Computed values

Q: What does SOGGA give for MgAl2Se4 in I-4?
A: The average volume per atom is 25 A^3/atom.

Q: What does r2SCAN+rVV10 give for the (40-1) SrSe2F10 surface in C2/c (top layer a half-occupied layer of F, then SeF, F, F, a half-occupied layer of F, Sr, 2 F, F, F, SeF, SeF, F, F, 2 F and Sr)?
A: The offset of occupied surface levels above the VB edge is 0.10 eV and the direction-averaged surface stress (tensile positive) is 0.0 N/m.

Task: estimate the r2SCAN meta-GGA result for MgCu2Au6 in C2/m.
Answer: magnitude of the Cu quadrupole coupling constant 4.22 MHz and highest zero-field quadrupole resonance frequency of the Cu nuclei 2.12 MHz

Task: estimate the r2SCAN meta-GGA result for intermetallic Sr3Rh2Ga9 in Immm.
Answer: resistivity–mean free path product along the worst axis 45.4 ×10⁻¹⁶ Ω m²

Q: What does HSE06 hybrid DFT give for intermetallic NbRh2Hg in I4/mmm?
A: The calculated band gap E_g is 0.0 eV.

Q: What does r2SCAN+D3(BJ) give for InSiTe3 in C2/m?
A: The a-axis lattice constant is 7.066 angstrom, the unit cell dimension b is 12.24 angstrom, the lattice constant c is 7.675 angstrom, the density is 5.518 g/cm^3, the avg. NN distance r_NN is 2.567 angstrom and the conventional-cell β is 107.6 deg.

Task: estimate the r2SCAN+rVV10 with HSE06 band edges result for the hexagonal zinc oxide (11-20)/tetragonal Zr3GeO8 (101) interface, coincidence cell 2.
Answer: valence-band offset (ZnO minus Zr3GeO8) 0.911 eV and conduction-band offset (ZnO minus Zr3GeO8) -2.28 eV

Task: estimate the r2SCAN meta-GGA result for CuPtF6 (copper platinum fluoride) in P-1 (T = 600 K).
Answer: κ_lat 1.8 W m-1 K-1, lattice thermal conductivity without isotope scattering 1.8 W m-1 K-1, lattice thermal conductivity at a crystallite size of 100 nm 1.6 W m-1 K-1, phonon thermal diffusivity D_ph 0.54 mm²/s, isochoric heat capacity per unit volume 3.24 MJ/(m³ K) and C_v-weighted anharmonic phonon linewidth as % of frequency 7.7

Task: estimate the r2SCAN + spin-orbit coupling result for BaHfF6 (barium hafnium fluoride) in Fm-3m.
Answer: SO split-off energy 0.031 eV, VB spin splitting 0.00 meV, spin-splitting parameter α of the valence band 0.00 eV Å, spin splitting Δ_CB 0.00 meV and conduction-band spin-splitting constant α 0.00 eV Å

Task: estimate the r2SCAN meta-GGA result for intermetallic V11Rh in Immm.
Answer: incompressibility 206 GPa

Task: estimate the r2SCAN meta-GGA result for intermetallic SrCaMg2In2 in P-3m1.
Answer: zz component of the In electric-field-gradient tensor in its principal axis system 14.3 ×10²¹ V/m², η_Q(In) 0.00, magnitude of the In quadrupole coupling constant 266 MHz and highest zero-field quadrupole resonance frequency of the In nuclei 44.4 MHz

Task: estimate the r2SCAN meta-GGA result for half-Heusler MgNiSb.
Answer: mean Ni 2p3/2 core-level shift due to screening 0.05 eV

Task: estimate the r2SCAN + spin-orbit coupling result for Ge3Si in P-4m2.
Answer: SO split-off energy 0.24 eV, VB spin splitting 0.00 meV, spin splitting Δ_CB 0.00 meV and conduction-band spin-splitting constant α 0.07 eV Å

Task: estimate the r2SCAN meta-GGA result for an Y-for-Hf substitution complexed with a F-for-O substitution (Y_Hf–F_O) in baddeleyite-type HfO2.
Answer: lowest obtained energy ΔE_min at 4.87 Å defect spacing and charge 0, measured from the closest-pair configuration 0.35 eV and lowest obtained energy ΔE_min at 4.98 Å defect spacing and charge 0, measured from the closest-pair configuration 0.35 eV

Q: What does r2SCAN meta-GGA give for Pt2AgB2 (platinum silver boride) in I4/mmm?
A: The ħω_p is 5.92 eV, the rms band velocity at the Fermi level is 8.46 ×10⁵ m/s, the ρ_0 × λ is 12.5 ×10⁻¹⁶ Ω m², the lowest plasma frequency ω_p is 3.97 eV, the plasma frequency along the direction where it is highest is 6.69 eV and the resistivity × MFP along the best axis is 9.93 ×10⁻¹⁶ Ω m².

Q: What does N12 give for intermetallic MgZrGa6 in P4/mmm?
A: The average volume per atom is 17 A^3/atom.